compound	symmetry	case	method	formation energy in the -2 charge state with the Fermi level at the valence band maximum [eV]	formation energy in the -3 charge state with the Fermi level at the valence band maximum [eV]
tetragonal Ag2 B1 Ga1 O4	I-4	B-site vacancy (VB), at the chemical potentials of the host's decomposition phases	r²SCAN with HSE06 band edges	6.58	9.34